r2SCAN gives monoclinic TiV₆Mo₃ (P2₁/m) a volume of 14.3 Å³ per atom. r2SCAN+rVV10 predicts that orthorhombic CrAsS₃ (Pnma) has a vibrational free energy (50 K) of 43 meV/atom, a vibrational free energy (100 K) of 40 meV/atom, a vibrational free energy (200 K) of 27 meV/atom, a vibrational free energy (298 K) of 3 meV/atom, a vibrational free energy (600 K) of -109 meV/atom and a vibrational free energy (1000 K) of -316 meV/atom. r2SCAN gives Mg6Pd10Cu (P-31m) a states at the Fermi level per eV per atom of its element (Pd 4d) of 0.18 and a states at the Fermi level per eV per atom of its element (Cu 3d) of 0.089. r2SCAN+rVV10 gives monoclinic Zn(BF₄)₂ (C2/m) a hole mass (at 12° from [10−1]) of 6.0 m_e, a hole mass (at 25° from [101]) of 30 m_e and a hole mass (along b) of 33 m_e. r2SCAN + SOC gives orthorhombic Cs₂RbAlSb₂ (Ibam) a valence spin splitting of 0.00 meV, a valence spin splitting coefficient α of 0.00 eV Å, a conduction spin splitting of 0.00 meV and a conduction spin splitting coefficient α of 0.00 eV Å. r2SCAN+rVV10 gives GaAs(111)B [F4̄3m]/InP(111)A [F4̄3m], coincidence cell 3 a work of separation of 2.03 J/m², a shortest distance across of 2.42 Å and an interface dipole of 0.57 eV. r2SCAN gives orthorhombic Pd₈Au₂Te (Immm) an electrons per atom (filled shells, Pd 4d) of 9.4, a band centre from the Fermi level (filled shells, Pd 4d) of -2.41 eV, an electrons per atom (filled shells, Au 5d) of 9.7, a band centre from the Fermi level (filled shells, Au 5d) of -3.91 eV, an electrons per atom (filled shells, Te 5s) of 1.7 and a band centre from the Fermi level (filled shells, Te 5s) of -12.99 eV. r2SCAN gives tetragonal V₂IrPd (P4/mmm) a quadrupole coupling size (Pd) of 37.8 MHz and a highest NQR line (Pd) of 11.3 MHz. r2SCAN+rVV10 predicts that a (001)-oriented orthorhombic C₇H₈BNO₂ surface (P2₁2₁2₁) (terminated by H over CH, H, H, CO, H, BO, C, HN and CH) has an outer atoms move out from slab middle (H) of 0.04 Å. r2SCAN gives a neutral S monovacancy (V(S)) in rhombohedral Y₈GeAs₄S₃ (R3̄m) (32-atom supercell, elemental reference states) a defect formation energy of 5.18 eV. r2SCAN gives trigonal Sc₂Mg (P3̄m1) a site moments (Sc) of 0.43 μB. PBEsol + SOC predicts that rhombohedral Li₅Tl₂ (R3̄m) has an electron phonon coupling lambda of 0.55, a three lowest branches share of lambda of 39 %, a superconducting temperature of 0.94 K, a superconducting temperature anisotropic of 0.98 K, a superconducting temperature by McMillan's formula of 1.3 K and a superconducting temperature by Allen and Dynes formula of 1.3 K. r2SCAN gives CeRhC2 (P43) a plasma frequency of 0.47 eV, a rms Fermi velocity of 0.84 ×10⁵ m/s, a resistivity times mean free path of 247 ×10⁻¹⁶ Ω m², a lowest plasma frequency of 0.45 eV, a highest plasma frequency of 0.50 eV and a resistivity times mean free path along best axis of 218 ×10⁻¹⁶ Ω m². r2SCAN gives monoclinic AuP₂ (C2/c) an interband ε2 (3 eV) of 15 and an interband ε2 (5 eV) of 11. r2SCAN predicts that monoclinic PtAg₄ (C2/m) has a mean Bader charge (Pt) of -0.42 e and a mean Bader charge (Ag) of 0.11 e. r2SCAN gives TiCoRhCu (Pmmm) an elastic constant (C44) of 128 GPa, an elastic constant (C55) of 147 GPa and an elastic constant (C66) of 122 GPa. r2SCAN with HSE06 band edges predicts that a S monovacancy (V(S)) in tetragonal Rb₂Cu₂TiS₄ (P4₂/mcm) (remark: further charges may be stable) has a unpaired electrons (charge +1) of 1 and a unpaired electrons (charge 0) of 0.00. r2SCAN+rVV10 gives a neutral As monovacancy (V(As)) in rhombohedral K₄HgAs₂ (R3̄m) (As-rich) a defect formation energy of 2.09 eV. r2SCAN predicts that hexagonal Hf₃Cu₂In₃ (P6̄2m) has a mean interband ε2 from 800 to 2500 nm of 33. r2SCAN gives hexagonal Mg₃Rh₂PdSn₃ (P6̄2m) an electrons per atom (filled shells, Rh 4d) of 8.6, a band centre from the Fermi level (filled shells, Rh 4d) of -2.45 eV, an electrons per atom (filled shells, Pd 4d) of 9.6, a band centre from the Fermi level (filled shells, Pd 4d) of -3.71 eV, an electrons per atom (filled shells, Sn 5s) of 1.5 and a band centre from the Fermi level (filled shells, Sn 5s) of -7.93 eV. r2SCAN gives hexagonal Zr₃NiRh₂Zn₃ (P6̄2m) a reflectance (450 nm) of 57 %, a reflectance (550 nm) of 60 %, a reflectance (633 nm) of 55 % and a reflectance (650 nm) of 54 %. r2SCAN+rVV10 gives Fm-3m Pt(110) on Pm-3m HfRu(110) a work of separation of 5.06 J/m², a shortest distance across of 2.55 Å and a contact potential of 0.947 eV. r2SCAN+rVV10 predicts that monoclinic Ba₂InNpS₆ (P2₁/c) has a computed band gap of 0.32 eV. r2SCAN predicts that monoclinic Mn₃RhAl₄ (P2/m) has a bulk modulus of 108 GPa.